Q: What does r2SCAN+rVV10 give for AlCd2Cl5 (#23)?
A: The lowest optical vibration at Γ is -62 cm⁻¹ and the highest vibration at Γ, with the longitudinal shift is 499 cm⁻¹.

Task: estimate the r²SCAN result for ZnNH (#29).
Answer: mean electron mass 0.21 electron masses

Task: estimate the GGA-PBEsol result for ordered Sc0.5In0.5N (#123).
Answer: lattice constant a 3.220 Å, lattice constant c 4.607 Å, density 6.529 g/cm³, mean distance to the nearest neighbour 2.277 Å, shortest distance from N to its first shell of neighbours 2.277 Å and longest distance from N to its first shell of neighbours 2.303 Å

Task: estimate the r2SCAN (on a learned potential's structures, which DFT didn't relax again where its forces were small, with any size correction from that potential's own relaxations) result for cubic Li2S (ion: Li, by: vacancy, directions: 1).
Answer: migration barrier for Li by vacancies 0.35 eV

Q: What does r²SCAN give for Gd2AuBi4 (P-4m2)?
A: The largest atomic moment is 7.09 μB, the magnetisation is 0.00 T, the size of the spin polarisation at Fermi level is 0.0 % and the lead of parallel spins over the best other order is -9 meV per magnetic atom.

Q: What does r2SCAN+rVV10 give for ScHoO2Cl2 (#11)?
A: The bulk modulus is 47 GPa.

Q: What does GGA-PBEsol give for OsLiO3 (#167)?
A: The calculated band gap is 0.00 eV.

When Zr (hcp, P63/mmc) is measured, the electron–phonon coupling constant is 0.41.
Task: estimate the GGA-PBEsol result for Zr (Fm-3m) (remark: doubtful).
Answer: electron-phonon coupling constant λ 1.300